First-principles data

At the r²SCAN level, Ag2BaCa2 (Cmc2_1, No. 36) shows a mean Bader atomic volume of barium of 34.4 Å^3, a mean Bader atomic volume of calcium of 19.4 Å^3 and a mean Bader atomic volume of silver of 47.8 Å^3.
At the r²SCAN level, Cu6GaSn (Pmm2, No. 25) shows a mean Bader atomic volume of copper of 12.3 Å^3, a mean Bader atomic volume of gallium of 13.4 Å^3 and a mean Bader atomic volume of tin of 17.3 Å^3.
According to r²SCAN, GaNaS2 (I-42d, No. 122) has a mean Bader atomic volume of sodium of 10.3 Å^3, a mean Bader atomic volume of gallium of 12.6 Å^3 and a mean Bader atomic volume of sulfur of 34.1 Å^3.
At the r²SCAN level, B4Rh6Sr (P6/mmm, No. 191) shows a mean Bader atomic volume of strontium of 17.2 Å^3, a mean Bader atomic volume of rhodium of 17.8 Å^3 and a mean Bader atomic volume of boron of 7.6 Å^3.
According to r²SCAN, Ca2Ni7P4 (Pmn2_1, No. 31) has a mean Bader atomic volume of calcium of 11.9 Å^3, a mean Bader atomic volume of nickel of 11.9 Å^3 and a mean Bader atomic volume of phosphorus of 16.2 Å^3.
At the r²SCAN level, DyGa6 (P4/nbm, No. 125) shows a mean Bader atomic volume of dysprosium of 18.0 Å^3 and a mean Bader atomic volume of gallium of 18.9 Å^3.
At the r2SCAN+rVV10 level, K2Cu2NpSe4 (C2/m) shows a mean Bader atomic volume of potassium of 21.1 Å^3, a mean Bader atomic volume of copper of 14.1 Å^3, a mean Bader atomic volume of neptunium of 19.9 Å^3 and a mean Bader atomic volume of selenium of 32.4 Å^3.
According to r²SCAN, CaPdZn11 (C2/m, No. 12) has a mean Bader atomic volume of calcium of 13.6 Å^3, a mean Bader atomic volume of palladium of 18.9 Å^3 and a mean Bader atomic volume of zinc of 15.3 Å^3.
According to r²SCAN, Al6Pd5Pt (Immm, No. 71) has a mean Bader atomic volume of palladium of 21.4 Å^3, a mean Bader atomic volume of platinum of 26.0 Å^3 and a mean Bader atomic volume of aluminum of 6.3 Å^3.
At the r²SCAN level, Sn3Y2 (P4/m, No. 83) shows a mean Bader atomic volume of yttrium of 17.6 Å^3 and a mean Bader atomic volume of tin of 32.5 Å^3.
According to r2SCAN+rVV10, La4RuSeS2 (P2/m) has a mean Bader atomic volume of lanthanum of 22.8 Å^3, a mean Bader atomic volume of ruthenium of 31.7 Å^3, a mean Bader atomic volume of selenium of 31.9 Å^3 and a mean Bader atomic volume of sulfur of 29.6 Å^3.
According to r²SCAN, La2AuZn16 (R3m) has a mean Bader atomic volume of lanthanum of 22.2 Å^3, a mean Bader atomic volume of gold of 21.7 Å^3 and a mean Bader atomic volume of zinc of 15.4 Å^3.
At the r²SCAN level, GaMg6Pd2 (Immm, No. 71) shows a mean Bader atomic volume of magnesium of 8.3 Å^3, a mean Bader atomic volume of palladium of 40.4 Å^3 and a mean Bader atomic volume of gallium of 43.1 Å^3.
At the r2SCAN+rVV10 level, C16H13N3O2 (P-1, No. 2) shows a mean Bader atomic volume of carbon of 10.0 Å^3, a mean Bader atomic volume of hydrogen of 6.5 Å^3, a mean Bader atomic volume of oxygen of 16.7 Å^3 and a mean Bader atomic volume of nitrogen of 12.6 Å^3.
According to r2SCAN+rVV10, As4La8PSe3 (R-3m, No. 166) has a mean Bader atomic volume of lanthanum of 23.0 Å^3, a mean Bader atomic volume of arsenic of 34.9 Å^3, a mean Bader atomic volume of phosphorus of 33.9 Å^3 and a mean Bader atomic volume of selenium of 33.7 Å^3.
According to r2SCAN+rVV10, BaGa2S2Te2 (Cccm, No. 66) has a mean Bader atomic volume of barium of 28.6 Å^3, a mean Bader atomic volume of gallium of 14.8 Å^3, a mean Bader atomic volume of tellurium of 42.4 Å^3 and a mean Bader atomic volume of sulfur of 34.0 Å^3.
According to r2SCAN+rVV10, C11H11N3O2S (P-1, No. 2) has a mean Bader atomic volume of carbon of 10.0 Å^3, a mean Bader atomic volume of hydrogen of 6.1 Å^3, a mean Bader atomic volume of oxygen of 18.5 Å^3, a mean Bader atomic volume of nitrogen of 14.8 Å^3 and a mean Bader atomic volume of sulfur of 5.6 Å^3.
According to r2SCAN+rVV10, Ba2CaPd4Sb3 (P-4m2, No. 115) has a mean Bader atomic volume of barium of 26.5 Å^3, a mean Bader atomic volume of calcium of 14.0 Å^3, a mean Bader atomic volume of palladium of 23.9 Å^3 and a mean Bader atomic volume of antimony of 27.7 Å^3.
According to r²SCAN, yttrium orthoaluminate perovskite has a mean Bader atomic volume of yttrium of 11.7 Å^3, a mean Bader atomic volume of aluminum of 3.1 Å^3 and a mean Bader atomic volume of oxygen of 12.0 Å^3.
At the r²SCAN level, InLa2NaS5 (Cmc2_1, No. 36) shows a mean Bader atomic volume of sodium of 8.6 Å^3, a mean Bader atomic volume of lanthanum of 21.2 Å^3, a mean Bader atomic volume of indium of 16.9 Å^3 and a mean Bader atomic volume of sulfur of 28.3 Å^3.
According to r²SCAN, Ni5YZn7 (Imm2, No. 44) has a mean Bader atomic volume of yttrium of 14.5 Å^3, a mean Bader atomic volume of nickel of 13.1 Å^3 and a mean Bader atomic volume of zinc of 13.5 Å^3.
According to r²SCAN, Au2In4Yb (P2_1/m, No. 11) has a mean Bader atomic volume of ytterbium of 17.8 Å^3, a mean Bader atomic volume of gold of 26.4 Å^3 and a mean Bader atomic volume of indium of 22.4 Å^3.
According to r2SCAN+rVV10, C20H18Cl4N8Pd2 (P-1) has a mean Bader atomic volume of palladium of 19.0 Å^3, a mean Bader atomic volume of carbon of 10.5 Å^3, a mean Bader atomic volume of nitrogen of 10.5 Å^3, a mean Bader atomic volume of hydrogen of 5.8 Å^3 and a mean Bader atomic volume of chlorine of 31.6 Å^3.
At the r2SCAN+rVV10 level, NiH4I2O10·6H2O (P2_1/c, No. 14) shows a mean Bader atomic volume of nickel of 8.9 Å^3, a mean Bader atomic volume of hydrogen of 1.7 Å^3, a mean Bader atomic volume of iodine of 8.7 Å^3 and a mean Bader atomic volume of oxygen of 15.7 Å^3.